Computed values

RhNiAl2 (#123) by MACE-MPA-0 (machine-learned potential) → unit cell volume 51.21 Å³, number of atoms in the cell 4
Os4Cd3Si3 (#12) by PBEsol → unit cell volume 298.2 Å³, number of atoms in the cell 20
Ta3NbHf2C6 (#156) by HSE06 → unit cell volume 137.4 Å³, number of formula units Z 1, volume per atom 11.45 Å³
Y3Pd4 (#148) by r²SCAN → unit cell volume (hexagonal axes) 864.4 Å³, number of formula units Z 6, volume per atom 20.58 Å³